crystal, symmetry, theory, electron effective mass [mₑ]
Mg2MnAs2, P-3m1, r2SCAN+rVV10, 0.55